DFT results

formula  space group  system  method  remark  result
TlCuCdSiS4  P31  -  r2SCAN  -  bulk modulus 54 GPa
BaSrMgAsP  Cmc2$_{1}$  -  r²SCAN+rVV10  -  quadrupole coupling size (Sr) 36.7 MHz; highest NQR line (Sr) 6.09 MHz; field gradient Vzz (Mg) -0.67 ×10²¹ V/m²; field gradient's asymmetry (Mg) 0.97; quadrupole coupling size (Mg) 3.23 MHz; highest NQR line (Mg) 0.859 MHz
Li$_{2}$BaGeSeS$_{3}$  Cm  -  r2SCAN  -  electron density of states mass 0.45 m_e; effective density of conduction states at 300 K 7.5e+18 per cm³; distance to the next conduction band 2.09 eV; hole mass 1.0 m_e; hole density of states mass 1.0 m_e; effective density of valence states at 300 K 2.7e+19 per cm³
Pd$_{2}$AgBi  Fm$\bar{3}$m  -  r2SCAN  -  resistivity at 300 K 23.0 μΩ cm
zinc telluride (ZnTe)  P6$_{3}$mc  indium-on-zinc substitution (InZn), Wyckoff 2b, x = 1/3, y = 2/3, z = 0.75, at the chemical potential limit most favourable to the defect  r²SCAN+rVV10 with HSE06 band edges  -  formation energy with Fermi level in mid gap 0.55 eV
AgMnTe$_{4}$  C2/m  -  r²SCAN+rVV10  -  net magnetic moment 0.62 μB per atom
Mg$_{8}$V$_{5}$O$_{16}$  Cm  -  r²SCAN+U  -  density 3.98 g/cm³; energy above competing phases 68 meV/atom
CoPt$_{9}$Zn$_{2}$  P4/mmm  -  r2SCAN  -  quadrupole coupling size (Zn) 0.289 MHz; highest NQR line (Zn) 0.087 MHz
Pb4Zr2Ta2O13  P1  -  HSE06  -  calculated band gap 2.84 eV
In2AlAs3  I-4m2  In vacancy  r²SCAN+rVV10 with HSE06 band edges  further charges may be stable  zero phonon line (hole capture at charge -1) 0.61 eV; relaxation energy (hole capture at charge -1) 0.25 eV; mean phonon energy (hole capture at charge -1) 13 meV; lower bound on the Huang Rhys factor (hole capture at charge -1) 20.1; classical barrier to nonradiative capture (hole capture at charge -1) 0.12 eV; emission peak if radiative (hole capture at charge -1) 0.35 eV
Ga2PSb  R3m  +2.4% biaxial strain in the (0001) plane  r2SCAN  -  lowest optical phonon at the zone centre (negative if imaginary) 42.63 cm⁻¹
Bi4V2O11  P1  -  r²SCAN shifted to the HSE06 gap  -  refractive index at 589 nm (at 23° from c) 2.13; refractive index at 589 nm (nearly perpendicular to the ac plane) 2.15; refractive index at 589 nm (at 37° from a) 2.23
RuRh$_{4}$Pd  P4/mmm  -  r2SCAN  -  width of hyperbolic range 0.00 eV; mean interband ε2 from 800 to 2500 nm 90
Sc$_{6}$Ni$_{5}$Ir  Cmmm  193Ir Mössbauer spectrum  r2SCAN  -  isomer shift against Ir metal (Ir) 2.29 mm/s
CuZnS$_{2}$  R3m  -  r2SCAN  -  mean Bader charge (Cu) 0.66 e; mean Bader charge (Zn) 0.95 e; mean Bader charge (S) -0.80 e
β-acetonitrile (C2H3N)  Cmc21  -  GW (G₀W₀@PBEsol)  -  calculated band gap 10.61 eV
In$_{2}$GaAsP$_{2}$  I$\bar{4}$m2  -  GFN1-xTB (tight binding)  -  volume 25.2 Å³ per atom
Ni$_{5}$O$_{8}$  C2/m  -  r²SCAN+U  -  free path beyond which half of the heat is carried at 300 K by the Boltzmann equation in r2SCAN+U 130.9 nm; share of the heat-carrying phonons' scattering that is by four-phonon collisions at 300 K by the Boltzmann equation in r2SCAN+U 2.6 %
ZnAl2Se3S  P1  electrons  r²SCAN + SOC  -  highest power factor over relaxation time (300 K) 9.3 ×10¹⁰ W/(m K² s); highest power factor over relaxation time (600 K) 32 ×10¹⁰ W/(m K² s); highest power factor over relaxation time (900 K) 60 ×10¹⁰ W/(m K² s)
stibnite Sb2S3  Pnma  holes  r²SCAN + SOC  -  Seebeck coefficient at 900 K (doping 1e+18 per cm³) 744 μV/K; Seebeck coefficient at 900 K (doping 1e+19 per cm³) 551 μV/K; Seebeck coefficient at 900 K (doping 1e+20 per cm³) 355 μV/K; Seebeck coefficient at 900 K (doping 1e+21 per cm³) 174 μV/K
Ba$_{2}$ZnN$_{2}$(101)/neodymium oxysulfide (0001) junction  -  -  r²SCAN+rVV10 with HSE06 band edges  4f levels left out  valence offset (film less substrate) 0.85 eV; conduction offset (film less substrate) -1.86 eV
cadmium(II) oxide (CdO)  P6$_{3}$mc  calculated at 300 K  r2SCAN  -  frequency below which heat is carried (50%) 59 cm-1; frequency below which heat is carried (90%) 140 cm-1
LiZrCoGe  F-43m  -  r2SCAN  -  calculated least direct gap 1.94 eV
Na3In2GaO6  P-31m  -2% uniaxial strain along [0001]  r2SCAN  -  lowest optical phonon at the zone centre (negative if imaginary) 94.34 cm⁻¹; mean electronic relative permittivity 3.468; long-wavelength refractive index (mean over directions) 1.862; birefringence (extraordinary less ordinary index) -0.203